crystal & symmetry & system & method & remark & result & experimental value \\
\hline
NdFeO3 & Pnma & - & a study of an altermagnet's splitting in HSE06 (with r2SCAN's k-mesh correction) & from a coarse k-mesh & mean altermagnetic splitting in HSE06 0.008 eV & - \\
weissbergite (thallium antimony sulfide) & - & on the r2SCAN+rVV10 structure & G0W0 from PBE & - & calculated band gap 2.02 eV & band gap = 1.67 eV (direct) \\
TiO & P-62m & Lu substituting for Ti (3-fold site), 1 in 18 & DFT (PBEsol) & - & density of states within about 0.4 eV of the Fermi level 0.155 states/eV per atom & - \\
CrGa₄N₄V₇ & Pm & - & PBEsol+DMFT at 600 K, paramagnetic & - & mass enhancement by DMFT 1.91; electronic heat capacity coefficient γ by DMFT, per formula unit 71.9 mJ/(mol K²); instantaneous local moment by DMFT 2.66 μB; lasting local moment by DMFT 1.89 μB; paramagnet's gap by DMFT 0.0 eV & - \\
CdAlSbTe & R3m & - & r2SCAN+rVV10 & - & electron mass (in the ab plane) 0.10 m_e; electron mass (along c) 0.13 m_e & - \\
R-3m RbNdSe2(10-14) on I-42d AgInTe2(110) & - & - & r2SCAN+rVV10 with HSE06 band edges & 4f levels left out & valence offset (film less substrate) -0.503 eV; conduction offset (film less substrate) 1.21 eV & - \\
AgMo₆Te₆(001) surface & C2/m & terminated by Te over Te and Mo & r2SCAN+rVV10 & - & work function 5.11 eV & - \\
AuBi₂La & I4/mmm & - & r2SCAN+rVV10 & metallic, and in good metals electrons carry most of the heat & bulk over shear modulus 2.93; longitudinal sound speed 2.93 km/s; transverse sound speed 1.42 km/s; mean sound speed 1.59 km/s; Debye temperature 157 K; minimum lattice thermal conductivity 0.35 W/(m K) & - \\
Nb5Ge0.75Ga2.25 & I4/mcm & random alloy & DFT (r2SCAN) & - & volume 16.8 Å³/atom & - \\
Cs₃In₅Pd₃ & P6̄m2 & - & r2SCAN+rVV10 & - & formation energy -0.35 eV/atom & - \\
AcFS & P4/nmm & S-site vacancy (V(S)) & hybrid DFT (HSE06) & further charges may be stable & transition level above valence band (+2/+1) 2.53 eV; transition level below conduction band (+2/+1) 0.39 eV & - \\
Hf₃PtS₃Se₅ & P3m1 & -2% biaxial strain in the (0001) plane & r2SCAN+rVV10 & - & lowest optical phonon at the zone centre (negative if imaginary) 16.26 cm⁻¹ & - \\
Ba₆Cl₆F₁₂Mn₂Zn & P3̄ & - & hybrid DFT (HSE06) & - & calculated least direct gap 5.28 eV & - \\
Cu₂NiRh & P4mm & - & DFT (r2SCAN) & - & resistivity times mean free path along worst axis 12.5 ×10⁻¹⁶ Ω m²; spin polarisation of current 57 % & - \\
Zn(NO3)2·2H2O & P21/c & holes & HSE06 + spin-orbit coupling & - & Seebeck coefficient at 600 K (doping 1e+18 per cm³) 739 μV/K; Seebeck coefficient at 600 K (doping 1e+19 per cm³) 541 μV/K; Seebeck coefficient at 600 K (doping 1e+20 per cm³) 344 μV/K; Seebeck coefficient at 600 K (doping 1e+21 per cm³) 156 μV/K & - \\
half-Heusler NiSiTi & - & - & DFT (LDA) & without LO-TO splitting & highest zone-center phonon frequency 352 cm-1 & - \\
Fe₂IrSi & F4̄3m & - & DFT (r2SCAN) & - & density 11.3 g/cm³ & - \\
ScRhAuZn & I-4m2 & - & DFT (r2SCAN) & - & electrons per atom (filled shells, Sc 3d) 2.0; band centre from the Fermi level (filled shells, Sc 3d) -2.74 eV; electrons per atom (filled shells, Rh 4d) 8.6; band centre from the Fermi level (filled shells, Rh 4d) -2.36 eV; electrons per atom (filled shells, Au 5d) 9.6; band centre from the Fermi level (filled shells, Au 5d) -5.54 eV & - \\
Cu3GeSe4 & Pmn21 & - & DFT (r2SCAN) & - & net magnetic moment 0.00 μB/atom & - \\
C₅H₉AuBr₃N & Pnma & - & r2SCAN+rVV10 & - & nearest neighbours (H–C) 1.09 Å; nearest neighbours (N–C) 1.15 Å; nearest neighbours (Au–C) 1.96 Å; nearest neighbours (Au–Br) 2.42 Å & - \\
LaCmAu2 & P21/m & compare: mixture & BEEF-vdW & - & formation energy in BEEF-vdW -0.755 eV per atom; spread of the formation energy over BEEF-vdW's ensemble 0.142 eV per atom; spread of the energy above the mixture of its competing phases 2 meV per atom; share of the ensemble in which it lies below the mixture of its competing phases 4 % & - \\
NdS₂Tl & R3̄m & Nd-site vacancy (V(Nd)), in the growth that favours it most & r2SCAN+rVV10 with HSE06 band edges & further charges may be stable & formation energy with Fermi level in mid gap -0.34 eV & - \\
BaPdSi₂Sn & I4mm & - & DFT (r2SCAN) & metallic, and in good metals electrons carry most of the heat & electronic thermal conductivity by Wiedemann Franz at 300 K 37 W/(m K); bulk over shear modulus 1.90; longitudinal sound speed 4.52 km/s; transverse sound speed 2.51 km/s; mean sound speed 2.80 km/s; Debye temperature 295 K; minimum lattice thermal conductivity 0.67 W/(m K) & - \\
CuGeSe₇Y₃ & P6₃ & substitutional Sb on the Ge site (Sb(Ge)) & r2SCAN with HSE06 band edges & - & transition level above valence band (+1/0) 1.16 eV; transition level below conduction band (+1/0) 0.90 eV; transition level above valence band (0/-1) 1.37 eV; transition level below conduction band (0/-1) 0.69 eV & - \\